Calculated properties

Compound & Symmetry & Case & Theory & Tensile surface stress τ averaged over in-plane directions [N/m] \\
\hline
CaPdAgGe$_{2}$ (112) surface & I$\bar{4}$m2 & top layer Ge, then CaPdAg & r2SCAN meta-GGA & 0.9 \\
epsilon-Cu$_{3}$Sn (110) surface & Cmcm & top layer half a plane of Cu, then Cu (out of CuSn), CuSn, 2 Cu, Sn (out of CuSn), half a plane of Cu and CuSn & r2SCAN meta-GGA & 1.4 \\
Mo$_{2}$N (011) surface & Pmmn & top layer Mo, then MoN & r2SCAN meta-GGA & -0.5 \\
Mg(VO)2(PO4)2 & P21/c & (010) surface, ending in half a plane of O over V & r2SCAN+U & 1.3 \\